Computed values

| Formula | Space group | System | Method | Remark | Result |
|---|---|---|---|---|---|
| BaHfSi3O9 | P-6c2 | - | r2SCAN shifted to the HSE06 gap | - | refractive index in the long-wavelength limit 1.66; high-frequency relative permittivity 2.74; 589 nm refractive index 1.67; static electronic birefringence 0.003; birefringence at 589 nm 0.002; reciprocal dispersive power 66 |
| KNaCuP | P21/m | - | DFT-r2SCAN | - | minimum copper–phosphorus bond distance d_min 2.23 angstrom; minimum sodium–phosphorus bond distance d_min 3.01 angstrom; minimum potassium–sodium bond distance d_min 3.20 angstrom |
| Sr3DyRhO6 | R-3c | at 600 K | DFT-r2SCAN | - | lattice thermal conductivity along the a axis 2.2 W/mK; lattice thermal conductivity κl in the b direction 2.2 W/mK; LTC along the c-axis 3.8 W/mK |
| RbLiZn2O3 | P42/mnm | - | DFT-r2SCAN | - | rms atomic displacement of rubidium per Cartesian direction at 298 K 0.113 angstrom; rms atomic displacement of lithium per Cartesian direction at 298 K 0.100 angstrom; rms atomic displacement of zinc per Cartesian direction at 298 K 0.085 angstrom; rms atomic displacement of oxygen per Cartesian direction at 298 K 0.089 angstrom |
| MnFeRhGe | F-43m | - | DFT-PBEsol | - | B0 230 GPa |
| BaMg2MnSe4 | Cmcm | neutral vacancy on the magnesium sublattice, 32-atom supercell | DFT-r2SCAN | doubtful: the moment doesn't fit the electron count, so bands are partly filled on this k-mesh | total spin moment per cell 0.728 Bohr magnetons; max. atomic spin moment ms 4.193 Bohr magnetons |
| Rb4HgF6 | R-3c | - | DFT-r2SCAN | - | minimum mercury–fluorine bond distance d_min 2.32 angstrom; minimum rubidium–fluorine bond distance d_min 2.75 angstrom |
| Ca5Ir2ICl | R3m | - | DFT-r2SCAN | - | calculated bandgap 0.00 eV |
| CaMgGe2 | Pnma | - | DFT-r2SCAN | - | unsigned quadrupole coupling constant (QCC) of Mg 3.13 MHz; highest NQR transition frequency for Mg 0.865 MHz |
| Ga4Sb3As | P-43m | antimony self-interstitial, growth conditions giving the lowest defect formation energy | r2SCAN+rVV10 with HSE06 band edges | further charges may be stable | formation energy at the VBM for charge state +3 3.06 eV |
| 2H-copper scandium oxide | - | fluorine substitutional on oxygen, growth conditions giving the lowest defect formation energy | r2SCAN with HSE06 band edges | further charges may be stable | formation energy at the VBM for charge state +1 0.30 eV; formation energy at the VBM for charge state 0 2.88 eV; formation energy at the VBM for charge state -1 5.32 eV |
| Tl2ZrSe3 | P21/m | - | DFT-r2SCAN | - | G-modulus 16 GPa; elastic modulus 40 GPa |
| La4Rh7As6 | Im-3m | - | DFT-r2SCAN | - | partial DOS of La 5d states at EF per eV and La atom 0.36; partial DOS of La 4f states at EF per eV and La atom 0.032; partial DOS of Rh 4d states at EF per eV and Rh atom 0.76; partial DOS of As 4s states at EF per eV and As atom 0.041; partial DOS of As 4p states at EF per eV and As atom 0.34 |
| Mg6InSn5 | Immm | - | DFT-r2SCAN | - | unscreened Drude plasma frequency ħω_p 8.21 eV; smallest principal Drude plasma energy ħω_p 7.00 eV; lowest-energy plasmon 12.60 eV; plasmonic figure of merit −ε′/ε″ at 633 nm 0.23; solar absorptance of an opaque sample 18 %; luminous transmittance T_lum for a 10 nm thin film 16 % |
| diamond cubic Si | Fd-3m | interstitial H, in the growth that favours it most | r2SCAN with HSE06 band edges | further charges may be stable | defect formation energy E^f for a mid-gap Fermi level 2.07 eV |
| SrCa5Br12 | C2/m | - | r2SCAN+rVV10 | - | per-atom electron population of the occupied Br(4p) states 5.7; normalized first moment of the occupied Br 4p projected density of states about the VBM -1.30 eV |
| TlNiAlF6 | P312 | - | r2SCAN+U | - | mean Ni spin moment together with the spin it induces in its surroundings 2 Bohr magnetons |
| YWB4 | Pbam | - | DFT-r2SCAN | - | energy above the convex hull 0.0 meV per atom; cohesive energy per atom 6.78 eV atom⁻¹; density 8.25 g/cm³; E_form (SOC) -0.627 eV atom⁻¹ |
| GeSiS3 | P21/c | vacancy on the sulfur sublattice, reduced coordinates (0.51, 0.74, 0.8), position 4e | DD-RSH-CAM | further charges may be stable | trap level Et − Ev (2+/0) 1.49 eV; trap depth Ec − Et (2+/0) 1.78 eV; trap level Et − Ev (0/2-) 2.50 eV; trap depth Ec − Et (0/2-) 0.77 eV |
| BaAgAs | P63/mmc | - | HSE06 + spin-orbit coupling | - | intrinsic electron or hole concentration at 600 K 2.7e+16 cm^-3; intrinsic electron or hole concentration at 900 K 6.7e+17 cm^-3 |
| Y4SbAsS2 | P2/m | - | DFT-r2SCAN | - | volume-normalized absorption cross section of a small nanosphere in water (400–700 nm) 13 μm²/μm³; volume-normalized absorption cross section of a small nanosphere in water (700–1350 nm) 19 μm²/μm³ |
| Ba2PdGa7 | P-4m2 | - | r2SCAN, with independent particles | - | film extinction coefficient at 193 nm 1.97; optical constant n of the film at a wavelength of 193 nm 0.84 |
| GaCrSe3 | Pnma | - | DFT-r2SCAN | - | E_form -0.80 eV atom⁻¹ |
| HfTi2Mo | Immm | - | DFT-r2SCAN | - | imaginary part of the dielectric constant due to interband transitions at 0.5 eV 76; imaginary part of the dielectric constant due to interband transitions at 0.75 eV 45; imaginary part of the dielectric constant due to interband transitions at 1 eV 40; imaginary part of the dielectric constant due to interband transitions at 1.25 eV 32; imaginary part of the dielectric constant due to interband transitions at 1.5 eV 24; imaginary part of the dielectric constant due to interband transitions at 2 eV 22 |